Compound & Space group & Case & Theory & Result \\
\hline
hexagonal V$_{2}$CO & P6$_{3}$/mmc & - & r2SCAN+D3(BJ) & volume per atom 9 Å3/atom \\
monoclinic Pd$_{8}$Sb$_{2}$Se & C2/m & - & r²SCAN & CIELAB lightness L* 75; CIELAB a* 2; b* coordinate in CIELAB colour space 3; metric chroma C*$_{ab}$ 4 \\
SrPuRuO6 & P-31c & - & r²SCAN & magnetic moment 0.0 μB per atom \\
monoclinic Sr$_{2}$GaSbAs & P2$_{1}$/m & recoil-free γ-ray resonance absorption by antimony-121 & r2SCAN+rVV10 & chemical isomer shift of antimony with respect to InSb 0.28 mm/s; quadrupole coupling eQV_zz at the Sb site 6.79 mm/s; principal component of the electric field gradient at the antimony site -15.5 ×10²¹ V/m²; EFG asymmetry parameter η at the Sb site 0.96 \\
orthorhombic UO$_{2}$I & Cmcm & - & r2SCAN+rVV10 & calculated minimum direct energy gap 0.79 eV; bandgap calculated with spin–orbit coupling (SOC) 0.60 eV \\
monoclinic Nb$_{2}$WMo$_{8}$ & C2/m & - & r²SCAN & real part of the dielectric constant at a wavelength of 633 nm -1.7; dielectric loss factor ε″ at 633 nm wavelength 30 \\
tetragonal BaNd$_{2}$PtO$_{5}$ & P4/mbm & - & r²SCAN & bulk elastic modulus 137 GPa \\
tetragonal In$_{8}$Ga$_{3}$Sn$_{4}$ & P-4m2 & - & r²SCAN & real part of the dielectric constant at a wavelength of 633 nm -41; dielectric loss factor ε″ at 633 nm wavelength 21 \\
monoclinic Sr$_{2}$TiVO$_{6}$ & C2/m & - & r2SCAN+U & calculated VBM–CBM gap 0.4 eV \\
monoclinic CuNb$_{2}$Te$_{4}$ & C2/m & - & r²SCAN & average interband dielectric loss factor ε″ over the 800–2500 nm band 16 \\
orthorhombic Au$_{4}$InGaSn$_{2}$ & Imma & - & r²SCAN & spectral extent of optical hyperbolicity 0.00 eV; average interband dielectric loss factor ε″ over the 800–2500 nm band 30 \\
Zr3SSe3Te2 & P3m1 & - & HSE06+D3(BJ) & electronic DOS in a window of about ±0.2 eV centered on the Fermi energy 0.149 states/eV per atom \\